DFT results

Compound & Space group & System & Method & Remark & Result \\
\hline
Ag2SnCl6 & R-3 & - & r2SCAN+rVV10 & - & energy above hull 0.0 meV/atom; cohesive energy 2.96 eV/atom; density 4.22 g/cm³; formation energy with spin-orbit coupling -0.991 eV/atom \\
tetragonal NpK$_2$Br$_2$Cl$_4$ & I4/mmm & - & r2SCAN+U & - & field gradient Vzz (K) 0.26 ×10²¹ V/m²; field gradient's asymmetry (K) 0.00; quadrupole coupling size (K) 0.374 MHz; highest NQR line (K) 0.187 MHz; field gradient Vzz (Br) 5.81 ×10²¹ V/m²; field gradient's asymmetry (Br) 0.00 \\
monoclinic Al$_3$GaW$_3$Ge$_2$ & C2 & (20$\bar{1}$) face & DFT (r2SCAN) & - & surface energy 1.93 J/m2 \\
ε-CoSi & - & - & rVV10 & - & spin moment of Co 0.00 μB \\
Zr2FePtSb2 & I-42d & holes & HSE06 + spin-orbit coupling & - & Seebeck coefficient at 600 K (doping 1e+18 per cm³) 761 μV/K; Seebeck coefficient at 600 K (doping 1e+19 per cm³) 562 μV/K; Seebeck coefficient at 600 K (doping 1e+20 per cm³) 365 μV/K; Seebeck coefficient at 600 K (doping 1e+21 per cm³) 178 μV/K \\
tetragonal MoInOF$_2$ & P4/mmm & - & r2SCAN+U & - & gap slope with pressure -6.3 meV/GPa; calculated gap slope with log volume 0.69 eV; calculated least direct gap slope with log volume 0.99 eV; log moment slope with log volume 0.18; hydrostatic bulk modulus 109 GPa \\
orthorhombic MoBiO$_4$ & Cmcm & - & r2SCAN+U & - & volume 13.7 Å³/atom \\
monoclinic CeBa$_2$Li$_2$O$_5$ & C2/m & - & DFT (r2SCAN) & - & gap slope with pressure -13.6 meV/GPa; calculated gap slope with log volume 1.08 eV; calculated least direct gap slope with log volume -0.62 eV; hydrostatic bulk modulus 79.6 GPa \\
orthorhombic TlLiSSe & I2$_1$2$_1$2$_1$ & - & DFT (r2SCAN) & - & lowest optical phonon at the zone centre (negative if imaginary) 50.65 cm⁻¹; mean electronic relative permittivity 6.532; long-wavelength refractive index (mean over directions) 2.556 \\
orthorhombic Pd$_7$Se$_4$ (100) on orthorhombic AlGaN$_2$ (100) [wurtzite (11-20)] & - & - & r2SCAN+rVV10 & - & shortest distance across 2.13 Å \\
tetragonal Pd$_2$InAu & P4/mmm & - & N12 & - & lowest optical phonon at the zone centre (negative if imaginary) 114.0 cm⁻¹ \\
monoclinic TiZrSb$_2$ & P2$_1$ & - & DFT (r2SCAN) & - & volume 21.3 Å³/atom \\
orthorhombic Ba$_2$GeS$_4$ & Pnma & vacancy on the S sublattice (V$_{S}$), 4c site at fractional coordinates (0.19, 0.25, 0.41), growth optimized for forming this defect & r2SCAN+rVV10 with HSE06 band edges & further charges may be stable; The perfect crystal gains by a distortion that a defect or a carrier set off in another calculation, so it is probably unstable at 0 K, and these numbers are for the undistorted form; From another starting structure this defect rearranged the whole cell, so a lower form exists, its energies are upper limits, and its levels may be wrong & formation energy with Fermi level at valence band top (charge +2) -1.48 eV; formation energy with Fermi level at valence band top (charge +1) -0.30 eV; formation energy with Fermi level at valence band top (charge 0) 0.96 eV \\
(In$_2$O$_3$)$_{0.351}$(SiO$_2$)$_{0.378}$(WO$_3$)$_{0.27}$ glass & - & - & r2SCAN+rVV10 & a learned potential made the glass & harmonic heat capacity (100 K) 0.173 J/(g K); harmonic heat capacity (150 K) 0.248 J/(g K); harmonic heat capacity (200 K) 0.306 J/(g K); harmonic heat capacity (250 K) 0.351 J/(g K); harmonic heat capacity (300 K) 0.386 J/(g K); harmonic heat capacity (400 K) 0.435 J/(g K) \\
Pb4La4Th5O20 & Cmcm & - & hybrid DFT (HSE06) & - & calculated least direct gap 3.07 eV \\
HfCo2Au & P4/mmm & - & DFT (r2SCAN) & - & colour CIELAB (L*) 82; colour CIELAB (a*) -2; colour CIELAB (b*) 0.00; colour CIELAB (C*) 2 \\